Simulation summary

crystal, symmetry, functional, result, experiment
TiRuAs, "Ima2, #46", r²SCAN, density ρ 8.36 g/cm³; crystal binding energy relative to isolated atoms 5.41 eV/atom; electronic DOS g(E_F) 0.50 per eV per atom, -
SrPt₄B₄, "I4/m, #87", r²SCAN, density ρ 12.17 g/cm³; crystal binding energy relative to isolated atoms 5.95 eV/atom; electronic DOS g(E_F) 0.20 per eV per atom, -
EuSbS₂F, "P4/nmm, #129", r²SCAN+rVV10, density ρ 5.71 g/cm³; energy relative to competing phases -26 meV atom⁻¹; crystal binding energy relative to isolated atoms 4.42 eV/atom; electronic DOS g(E_F) 1.01 per eV per atom, -
EuB₂O₃F₂, "P6₃cm, #185", r²SCAN, density ρ 5.45 g/cm³; energy relative to competing phases 35 meV atom⁻¹; crystal binding energy relative to isolated atoms 6.24 eV/atom, -
MnAuZn, "Pnma, #62", r²SCAN, density ρ 11.30 g/cm³; crystal binding energy relative to isolated atoms 2.95 eV/atom; electronic DOS g(E_F) 0.311 per eV per atom, -
wolframite-type iron(III) vanadate, -, r²SCAN, density ρ 4.80 g/cm³; crystal binding energy relative to isolated atoms 5.58 eV/atom, FeVO4 (P-1): density = 3.68 g/cm³
ScAlCS, "P6₃mc, #186", r²SCAN+rVV10, density ρ 3.25 g/cm³; energy relative to competing phases 115 meV atom⁻¹; crystal binding energy relative to isolated atoms 5.80 eV/atom, -
LaTh₂SbO₄, "P4/mmm, #123", r²SCAN, density ρ 8.63 g/cm³; energy relative to competing phases 99 meV atom⁻¹; crystal binding energy relative to isolated atoms 7.15 eV/atom, -